According to HSE06, cobalt at the titanium position in orthorhombic TiIrSi (space group Pnma) (1 in 8) has a degree of spin polarisation around E$_{F}$ of 2.26 %, a total spin magnetic moment of the cell of 1.091 μB and a highest spin magnetic moment among all atomic sites of 1.967 μB.